Pd8SnBi2 (space group C2/m)
functional: r²SCAN
bulk modulus: 130 GPa

2H delafossite CuInO2
functional: r²SCAN
bulk modulus: 140 GPa

Y2ZrInO (space group P4/mmm, no. 123)
functional: PBEsol
bulk modulus: 102 GPa

antifluorite Na2S (space group Fm-3m, no. 225)
functional: rVV10
bulk modulus: 30 GPa
measured: bulk modulus = 49.4 GPa (antifluorite)

Sc3RhPdGa3Ge (space group P-6, no. 174)
functional: r²SCAN
bulk modulus: 116 GPa

Y2SeS2 (space group Ibca)
functional: r2SCAN+rVV10
bulk modulus: 66 GPa

Zr3RuO (space group Cmcm)
functional: r²SCAN
bulk modulus: 167 GPa

SrZnSn2 (space group P2_1/m, no. 11)
functional: r²SCAN
bulk modulus: 46 GPa

MnAuGa (space group P-6m2, no. 187)
functional: r²SCAN
bulk modulus: 103 GPa

CaIn2Sb (space group P4/mmm, no. 123)
functional: WC
bulk modulus: 40 GPa

SrCoGe (space group P4/nmm, no. 129)
functional: r2SCAN+rVV10
bulk modulus: 29 GPa

SnSe4 (space group I-42d, no. 122)
functional: r2SCAN+rVV10
bulk modulus: 17 GPa

LaZn13 (space group Fm-3c, no. 226)
functional: r²SCAN
bulk modulus: 94 GPa

ordered AcMg0.75Cd1.25Al2 (space group P-4m2, no. 115)
functional: r²SCAN
bulk modulus: 59 GPa

GdNi5 (space group P6/mmm, no. 191)
functional: r²SCAN
bulk modulus: 163 GPa

Ni5Ir2Al5Si3 (space group R3m, no. 160)
functional: r²SCAN
bulk modulus: 194 GPa